DFT results

With r2SCAN, we obtain for LaAg3Zn [No. 107] a maximum ρλ over the transport axes of 15.0 ×10⁻¹⁶ Ω m². Calculations on the AgCuIn2Te4(102) surface [No. 82] with r²SCAN+rVV10 yield an E_surf of 0.46 J m⁻². Calculations on Gd2Be2GeO7 [No. 113] with HSE06 yield a computed smallest direct gap of 6.33 eV. With r²SCAN+rVV10, we obtain for a Pt(111)/NaBr(100) stack, lattice match 2 a minimum interfacial distance of 2.75 angstrom and an interface dipole Δ of 1.66 eV. Calculations on Si21.6B9Ca7.3Y2.8O41.5N17.8 glass with r²SCAN+rVV10 (remark: a learned potential made the glass) yield an electronic contribution to the dielectric constant of 3.02 and a relative permittivity εr (static) of 9.29. With r²SCAN+rVV10, we obtain for boron yttrium silicon oxide glass (B0.68Y0.17Si0.15O1.575) (remark: a learned potential made the glass) a k_min(300 K) in the Cahill-Pohl model of 1.0 W m⁻¹ K⁻¹, a Cahill-Pohl lower limit to the thermal conductivity at high T of 1.2 W m⁻¹ K⁻¹, a longitudinal sound velocity of 5.06 km s⁻¹ and a S-wave velocity of 2.88 km s⁻¹. Calculations on Ba2PtAu6Bi [No. 12] with r2SCAN yield a bare intraband plasma frequency ħω_p of 2.86 eV, a smallest principal Drude plasma energy ħω_p of 2.32 eV, a −Re(ε)/Im(ε) at a wavelength of 633 nm of 0.31, a solar absorptance of an opaque sample of 42 %, a visible light transmittance of a 10 nm film of 31 % and a width of the hyperbolic frequency range of 0.00 eV. With r2SCAN, we obtain for Er2Be2GeO7 [P-421m] (at 300 K) a cubic-to-harmonic force ratio in percent at classical thermal displacements of 15, a 4ph percentage of the scattering rate of heat-carrying modes of 8 and a percentage contribution of tunneling to thermal conductivity of 11. With r²SCAN+rVV10, we obtain for the Sn(100)/TaN-terminated ε-Fe2N-structured Ta2N(−12−11) interface an ideal work of separation of 2.33 J m⁻², a contact angle of 0 ° and an interfacial spacing d of 2.34 angstrom. Calculations on Rb2WO2F4 [C2/m] with HSE06 yield a computed bandgap energy of 4.20 eV. With r2SCAN, we obtain for a neutral Sr vacancy in SrAsH [P21/m] (48-atom cell, from the pure elements) a formation energy of 5.23 eV. Calculations on Fr2Mg3H8 [No. 12] with r2SCAN yield an E_form of -0.26 eV per atom. Calculations on Na3Sr2TcO6 [C2/m] with r²SCAN shifted to the HSE06 gap yield a static refractive index n(0) of 2.02, a high-frequency dielectric constant ε∞ of 4.07, a long-wavelength birefringence of 0.173, a birefringence at 589 nm of 1.974 and an E_onset (direct absorption, α = 1/μm) of 1.93 eV. Calculations on ZrAuAl [No. 216] (temperature: 900, bands: hse06, carriers: holes, doping: 19) with r²SCAN's bands fitted to HSE06's (with spin-orbit coupling) yield an energy gap Eg of the band structure used, at the HSE06+SOC level of 0.75 eV. With r2SCAN, we obtain for Fe3GaAl2 [No. 194] a net magnetization of 0.00 μ_B/atom. With r²SCAN+rVV10, we obtain for a Fe4N(100)/Y2MoO6(100) stack (remark: this method failed a lab check: work of separation) an ideal work of separation of 2.03 J m⁻².